Calculations on ScTiO3 in R-3 with hybrid DFT (HSE06) yield a calculated band gap Eg of 2.34 eV. Calculations on Mg2ZnSTe2 in #44 with PBEsol+D3(BJ) yield a hole effective mass mh* harmonically averaged over directions of 0.373 m_e. With DFT (PBEsol), we obtain for MgZrIrAl in #216 a lowest optical phonon frequency at Γ (imaginary shown as negative) of 150.5 cm⁻¹, an ε∞ (isotropic average) of 19.41, a long-wavelength refractive index n∞ averaged over polarisation directions of 4.406 and an optical birefringence (extraordinary minus ordinary) of 0.000. With DFT (r2SCAN), we obtain for Y4Ru2Pd in #166 an ε2 at 3 eV excluding the intraband (Drude) term of 10 and an ε2 at 5 eV excluding the intraband (Drude) term of 9.0. With DFT (r2SCAN), we obtain for neutral Li in an interstitial position in Zr2VS4Te2 in #8 (27-atom simulation cell) an electronic density of states near the Fermi level (within about 0.4 eV) of 0.317 states/eV per atom, a spin polarization near the Fermi level of 61.12 %, a total spin moment per cell of 4.999 μ_B and a max. atomic spin moment ms of 1.650 μ_B. Calculations on BaAg2Zn4 in I4/mmm with DFT (r2SCAN) yield a C_abs/V of a small sphere in water (400–700 nm) of 13 μm²/μm³ and a C_abs/V of a small sphere in water (700–1350 nm) of 5.0 μm²/μm³. With DFT (r2SCAN), we obtain for alpha-BeBr2 a hole effective mass mh* harmonically averaged over directions of 2.426 m_e. With DFT (r2SCAN), we obtain for Pd3InBi2 in #63 an average Bader volume of Pd of 20.0 Å3, an average Bader volume of In of 20.0 Å3 and an average Bader volume of Bi of 25.1 Å3. Calculations on Sc6AsSe2S3 in #12 with DFT (r2SCAN) yield a wavelength of the reflectance dip of 500 nm and a reflectance at the dip of 16 %. Calculations on BaIn2As2 in #10 with r2SCAN+rVV10 yield a r.m.s. amplitude of vibration of arsenic parallel to the a axis at 298 K of 0.102 angstrom, an rms displacement u_rms of As along [010] at T = 298 K of 0.092 angstrom and a root mean square atomic displacement (As, ∥ c, 298 K) of 0.097 angstrom. Calculations on Cr2Ru3Ir3 in Pm with r2SCAN + SOC yield a spin part of the magnetisation of 0.18 T. With DFT (r2SCAN), we obtain for Bi2TlO4F in #12 a V/N of 14.7 Å³ per atom. With DFT (r2SCAN), we obtain for EuCuTeO6 in #163 a me* of 16.00 m_e. With DFT (r2SCAN), we obtain for SmZrF7 in #4 a formation energy per atom of -4.22 eV per atom. With r2SCAN+rVV10, we obtain for PrOBr in #129 (T = 300 K) a frequency at 50% cumulative lattice thermal conductivity for 100 nm grains of 84 cm⁻¹ and a frequency at 90% cumulative lattice thermal conductivity for 100 nm grains of 385 cm⁻¹. With DFT (r2SCAN), we obtain for chalcopyrite LiGaSe2 a phonon thermal conductivity κph in the direction where it is highest, from the Boltzmann equation with r2SCAN at 300 K of 13.46 W/m·K. With DFT (r2SCAN), we obtain for LiGa(SeO3)2 in #122 (T = 600 K) a κL along a in a single 100 nm grain of 1.4 W/m·K, a κL ∥ b (within one 100 nm grain) of 1.4 W/m·K and a κL ∥ c (within one 100 nm grain) of 1.9 W/m·K. With r2SCAN+rVV10, we obtain for FeVTe4 in Pmn21 a density of electronic states at εF of 0.38 per eV per atom. With r2SCAN shifted to the HSE06 gap, we obtain for RbSb(SO4)F2 in Pna21 an absorption threshold for vertical transitions at α = 1 μm⁻¹ of 6.41 eV, a calculated absorption onset relative to the band gap of 0.17 eV, an absorption threshold for vertical transitions at α = 10 μm⁻¹ of 6.43 eV, a direct contribution to the absorption coefficient at 589 nm of 0.00 per μm and a photovoltaic efficiency limit of a 0.5 μm film from direct optical transitions of 0.0 %. Calculations on Mg2Rh3Te in #164 with DFT (r2SCAN) yield a V/N of 15.6 Å³ per atom. With HSE06 + SOC, we obtain for In0.4375Al0.125Ga0.4375As/In0.25Ga0.75As0.8125P0.1875 (substrate: GaAs(001)) an electron barrier from In0.4375Al0.125Ga0.4375As into In0.25Ga0.75As0.8125P0.1875 of 0.0685 eV, a hole barrier from In0.4375Al0.125Ga0.4375As into In0.25Ga0.75As0.8125P0.1875 of 0.0952 eV, a calculated energy gap of In0.4375Al0.125Ga0.4375As of 1.00 eV and a calculated energy gap of In0.25Ga0.75As0.8125P0.1875 of 1.17 eV. With DFT (r2SCAN), we obtain for Ca2GaAlO5 in #46 a magnetization M of 0.00 μB/atom. Calculations on Zr2SiN in #194 with r2SCAN with the coupling to phonons yield a γ (r2SCAN, with SOC correction if any) of 6.54 mJ/(mol K²). With r2SCAN+rVV10, we obtain for the (010) surface of NaBeB4 in Cmcm a work function Φ of 2.49 eV.